r2SCAN+rVV10 run on IrSi(101) [Pnma] grown on ScPtSb(110) [F4̄3m] finished: shortest distance across = 2.40 Å, interface dipole = 1.09 eV
HSE run on rhombohedral Ag₆IrF₁₂ [R3̄, no. 148] finished: sizes of the largest moments within atomic spheres (Ir) = 0.55 μB, sizes of the largest moments within atomic spheres (Ag) = 0.22 μB
r²SCAN run on rhombohedral SrMg₂Cu₂Sn₂ [R3̄m, no. 166] finished: calculated band gap = 0.00 eV
r2SCAN+rVV10 run on Ir(100) [Fm3̄m] grown on NiO(100) [Fm3̄m] finished: shortest distance across = 2.13 Å, interface dipole = 1.53 eV
HSE run on monoclinic PbSi₈C [Cm, no. 8] finished: density of states within about 0.4 eV of the Fermi level = 0.143 states/eV per atom
r2SCAN with spin–orbit coupling run on half-Heusler HfIrBi [F-43m], holes (remark: The undoped crystal's own electrons and holes change the coefficient by 10 μV/K or more up to 10¹⁹ per cm³ at 300 K, up to 10²⁰ at 600 K and up to 10²⁰ at 900 K, and the second set's often at heavier doping and lower temperature too. Those values, of which some even have their sign reversed, hang on the gap, and on giving electrons and holes the same relaxation time. HSE06 gives these bands no gap) finished: Seebeck coefficient at 600 K (doping 1e+18 per cm³) = -20 μV/K, Seebeck coefficient at 600 K (doping 1e+19 per cm³) = 29 μV/K, Seebeck coefficient at 600 K (doping 1e+20 per cm³) = 164 μV/K, Seebeck coefficient at 600 K (doping 1e+21 per cm³) = 87 μV/K
r²SCAN run on monoclinic Ag₂Mn₂TaS₆ [C2/m, no. 12] finished: electrons per atom (filled shells, Ag 4d) = 9.8, band centre from the Fermi level (filled shells, Ag 4d) = -3.78 eV, electrons per atom (filled shells, Mn 3d) = 5.3, band centre from the Fermi level (filled shells, Mn 3d) = -3.27 eV, electrons per atom (filled shells, Ta 5d) = 3.5, electrons per atom (filled shells, S 3p) = 4.8
r²SCAN run on orthorhombic CaNiAl₄ [Pmma, no. 51] finished: mean interband ε2 from 800 to 2500 nm = 23
r2SCAN+rVV10 run on SrHfO₃(001) [Pnma] grown on Ni(110) [Fm3̄m] (remark: an idealized interface; this method failed its lab check) finished: inverse interface capacitance with frozen ions = -1.3 m²/F, added equivalent oxide thickness with frozen ions = -0.4 Å
r²SCAN run on Sr2CaAg [Cmcm] finished: volume = 40.0 Å³ per atom
r2SCAN0 run on 1T-titanium(IV) selenide finished: bulk modulus = 27 GPa
GGA-PBEsol run on ZrPtPb [F-43m] finished: static permittivity = 23.5
GGA-PBEsol run on orthorhombic Sr₂AgAuCo₂Si₄ [C222, no. 21] finished: energy of formation = -0.38 eV per atom
r2SCAN+rVV10 with HSE06 band edges run on rhombohedral Na₃SmBr₆ [R3̄, no. 148], substitutional hafnium on the samarium site (Hf_Sm) finished: zero phonon line (hole capture at charge 0) = 3.91 eV, relaxation energy (hole capture at charge 0) = 0.70 eV, mean phonon energy (hole capture at charge 0) = 23 meV, lower bound on the Huang Rhys factor (hole capture at charge 0) = 31.0, classical barrier to nonradiative capture (hole capture at charge 0) = 3.67 eV, emission peak if radiative (hole capture at charge 0) = 3.21 eV
GGA-PBEsol run on tetragonal cupric sulfate [P4̄2c, no. 112], neutral missing copper atom (V_Cu), 24 atoms/cell finished: density of states within about 0.4 eV of the Fermi level = 0.385 states/eV per atom, spin polarisation near the Fermi level = -8.27 %, net spin moment of the cell = 4.98 μB, largest spin moment on one atom = 0.829 μB
r²SCAN run on FeRuRhSi [F-43m] finished: plasma frequency = 4.24 eV, rms Fermi velocity = 4.03 ×10⁵ m/s, resistivity times mean free path = 16.4 ×10⁻¹⁶ Ω m², spin polarisation of current = 76 %